Simulation summary

Formula & Symmetry & Theory & Result \\
\hline
cadmium zinc beryllium telluride (Cd$_{2}$ZnBe$_{7}$Te$_{10}$) & Pmm2 & r2SCAN+rVV10 & unit cell volume (Z = 1) 503.0 Å³ \\
Ge$_{4}$SbPTe$_{4}$ & R3m & DFT-r2SCAN & unit cell volume (hexagonal axes) 818.4 Å³; number of atoms in the cell 30 \\
In4GaP5 & Imm2 & PET-MAD-S 1.6 (machine-learned potential) & unit cell volume 490.9 Å³; number of atoms in the cell 20 \\
SnTiZrSiO$_{8}$ & I$\bar{4}$m2 & rigid-ion Morse (force field) & unit cell volume 288.1 Å³; number of formula units Z 2 \\
Ta4Nb4C7P & Imm2 & DFT-PBE & unit cell volume (32 atoms) 390.3 Å³ \\
intermetallic HfAg$_{2}$ & I4/mmm & DFT-PBEsol & unit cell volume (Z = 2) 107.6 Å³ \\
intermetallic TiIrRhAl$_{6}$ & P4mm & PET-OMat-S (machine-learned potential) & unit cell volume (9 atoms) 161.3 Å³ \\
MgSb$_{2}$Te$_{4}$ & C2/m & r2SCAN+rVV10 & unit cell volume (14 atoms) 445.6 Å³ \\
intermetallic CoAgCu & P3m1 & PET-OMat-S (machine-learned potential) & unit cell volume 40.93 Å³; number of formula units Z 1 \\
CaPd3PbS2 & R-3m & DFT-r2SCAN & unit cell volume (hexagonal axes) 436.2 Å³; number of atoms in the cell 21 \\
Hf2ZrZn9 & R-3m & DFT-r2SCAN & unit cell volume (hexagonal axes) 564.1 Å³; number of atoms in the cell 36; volume per atom 15.67 Å³ \\
BiIn$_{2}$PO$_{8}$ & Immm & vdW-DF2 & unit cell volume 309.6 Å³; number of atoms in the cell 24; volume per atom 12.90 Å³ \\
sodium chromium fluoride (NaCrF$_{6}$) & Fm$\bar{3}$m & r2SCAN+rVV10 & unit cell volume 514.2 Å³; number of atoms in the cell 32 \\
Cu$_{2}$NaPSe$_{2}$S$_{2}$ & Fmm2 & DFT-HSE06 & unit cell volume (32 atoms) 667.5 Å³ \\
TiP$_{3}$N$_{6}$ & Pca2$_{1}$ & r2SCAN+rVV10 & unit cell volume 453.2 Å³; number of atoms in the cell 40 \\
CdKN$_{3}$O$_{6}$ & R3 & CAM-B3LYP & unit cell volume (hexagonal axes) 460.8 Å³; number of formula units Z 3 \\
rubidium copper chloride (RbCuCl$_{2}$) & P4/nmm & DFT-r2SCAN & unit cell volume (8 atoms) 203.3 Å³ \\
potassium tantalum selenide (KTaSe$_{3}$) & P6$_{3}$mc & DFT-PBE & unit cell volume 293.7 Å³; number of formula units Z 2 \\
intermetallic TaCo & P$\bar{6}$m2 & EAM (force field) & unit cell volume 27.85 Å³; number of atoms in the cell 2 \\
yttrium gallium nitride (YGaN$_{2}$) & I$\bar{4}$2d & DFT (LDA) & unit cell volume (16 atoms) 204.9 Å³ \\
Al4InNAs4 & Imm2 & DFT-HSE06 & unit cell volume (20 atoms) 417.7 Å³ \\
intermetallic KMg$_{4}$Bi$_{3}$ & R$\bar{3}$m & DFT-r2SCAN & unit cell volume (hexagonal axes) 770.2 Å³; number of atoms in the cell 24 \\
intermetallic IrRhCu$_{6}$ & P$\bar{6}$m2 & PET-OMat-S (machine-learned potential) & unit cell volume (Z = 1) 100.6 Å³; volume per atom 12.57 Å³ \\
Sc4H7 & P-43m & DFT-r2SCAN & unit cell volume 107.9 Å³; number of formula units Z 1; volume per atom 9.810 Å³ \\
trirutile Ta$_{2}$MgO$_{6}$ & - & DFT-PBE & unit cell volume (18 atoms) 210.8 Å³ \\
strontium silver neptunium telluride (SrAgNpTe$_{3}$) & P2$_{1}$/m & r2SCAN+rVV10 & unit cell volume (12 atoms) 391.1 Å³ \\
Pd$_{3}$PtGe$_{2}$V$_{2}$ & Pm & SevenNet-l3i5 (machine-learned potential) & unit cell volume (Z = 1) 120.1 Å³ \\
LiAu$_{2}$PO$_{4}$ & I$\bar{4}$ & r2SCAN+D4 & unit cell volume (16 atoms) 196.0 Å³ \\
Sn$_{2}$TiSrBa$_{2}$O$_{9}$ & P$\bar{3}$m1 & SevenNet-l3i5 (machine-learned potential) & unit cell volume (Z = 1) 208.1 Å³ \\
intermetallic Ti$_{2}$WNi & Immm & r2SCAN+rVV10 & unit cell volume 115.1 Å³; number of formula units Z 2; volume per atom 14.38 Å³ \\
Th$_{6}$C$_{3}$N$_{2}$H & C2/m & DFT-r2SCAN & unit cell volume (Z = 2) 438.0 Å³ \\
GaInAt$_{6}$ & C2 & DFT (LDA) & unit cell volume 625.1 Å³; number of formula units Z 2; volume per atom 39.07 Å³ \\